Simulation summary

La2CuSi (Amm2) by r²SCAN → volume dependence of the magnetic moment, ∂ln m/∂ln V 1.36, incompressibility K 51.3 GPa
rhombohedral PaH2I2 (#166) by r²SCAN+rVV10 → average volume per atom 23 Å³/atom
SrNiGe2 (Cmcm) by r²SCAN → rigidity modulus 43.6 GPa, Young's modulus of elasticity 110 GPa, Poisson's ratio (μ) 0.26, calculated density 6.13 g/cc, incompressibility K 76.3 GPa, A_U 0.23
tetragonal SrCd4Mg (#123) by r²SCAN → near-Fermi-level density of states (DOS, window half-width ≈ 0.2 eV) 0.369 states/eV per atom
tetragonal Hf3Ge2 (#127) by r²SCAN, harmonic → maximum phonon energy ħω_max (r²SCAN) 244 cm-1, r2SCAN frequency of the softest cell-doubling mode (imaginary shown as negative) 49 cm-1, ω_upper/ω_lower of the lowest phonon gap (r2SCAN, 1 for no gap) 1.229
monoclinic ordered CaSn0.5Si0.5Te3 (#12) by r²SCAN → formation energy -0.8 eV/atom
MnPtSnO6 (P42nm) by r²SCAN+U → hull distance 44 meV per atom, calculated density 7.97 g/cc, heat of formation with spin-orbit effects included -1.480 eV/atom
CsGaZrBr6 (P-31c) by r²SCAN+rVV10 → m_e* in the ab plane 9.9 m_0, m_e* along c 34 m_0
orthorhombic Mg2PtPd3 (#65) by PET-OMat-S (machine-learned potential) → formation energy -0.6 eV/atom
BaNi(SO4)2 (C2/m) by HSE06 → largest absolute integrated magnetization in any Ni atomic sphere 1.75 μB
triclinic ordered In0.5Ga1.5O3 (#2), Si substitutional on Ga (Si(Ga)), site 2i at 0.11 0.17 0.71, in the growth that favours it most by r²SCAN with HSE06 band edges (remark: further charges may be stable) → E_form (E_F at midgap) -1.15 eV
IrVO5 (C2/c) by r²SCAN → K/G 1.41, compressional wave velocity 4.67 km/s, transverse wave speed c_T 2.82 km/s, average elastic wave velocity v_m 3.12 km/s, Debye temp. 394 K, κ_L,min 1.0 W/(m·K)